Computed values

* Pd2Si [P-62m], (11-21) surface: r²SCAN adsorption energy of CO by r2SCAN -1.447 eV
* TiZnAl2 [P4/mmm], (111) surface: r²SCAN adsorption energy of CO by r2SCAN -1.70 eV